First-principles data

Calculations on La2CuPtO6 (space group P21/m) with r²SCAN+U yield an average QTAIM atomic volume of La of 17.5 Å^3, an average QTAIM atomic volume of Cu of 8.6 Å^3, an average QTAIM atomic volume of Pt of 12.9 Å^3 and an average QTAIM atomic volume of O of 11.6 Å^3.
Calculations on WNbSiP (space group Imm2) with PBEsol yield a computed energy band gap of 0.00 eV.
Calculations on Cd(CH4N2S)2(SCN)2 (space group P-1) with r²SCAN+rVV10 yield a bulk modulus −V(∂P/∂V) of 18.7 GPa.
Calculations on HgTa3 (space group Pm-3n) with PBEsol (remark: doubtful) yield a N(E) within ~0.2 eV of EF of 1.562 states/eV per atom.
Calculations on CaNiCuP2 (space group I-4m2) with r2SCAN yield a partial DOS of Ca 3d states at EF per eV and Ca atom of 0.13, a partial DOS of Ni 3d states at EF per eV and Ni atom of 0.44, a partial DOS of Cu 3d states at EF per eV and Cu atom of 0.093 and a partial DOS of P 3p states at EF per eV and P atom of 0.23.
Calculations on Al_Si in ZnSiAsP (space group Cc) (defect formation energy minimized over growth conditions) with r²SCAN with HSE06 band edges yield a ΔEf(q = 0) with the Fermi energy at the VBM of 0.84 eV and a ΔEf(q = -1) with the Fermi energy at the VBM of 0.87 eV.
With r²SCAN+rVV10, we obtain for orthorhombic Fe3Al2Si4(010) on an orthorhombic Co2Si(001) substrate an interfacial work of separation of 4.32 J m⁻², a shortest nearest-neighbour distance across the interface of 2.26 angstrom and a Φ(film) − Φ(substrate) of -0.77 eV.
Calculations on Hf3CuAu2Zn3 (space group P-62m) with r2SCAN yield a bare Drude plasma energy of 3.05 eV, a minimum unscreened plasma energy over polarizations of 0.90 eV, a lowest plasmon energy of 13.81 eV, a LSPR quality factor −ε′/ε″ (λ = 633 nm) of 0.04, a total solar absorptance of an opaque surface of 43 % and a luminous transmittance T_lum for a 10 nm thin film of 22 %.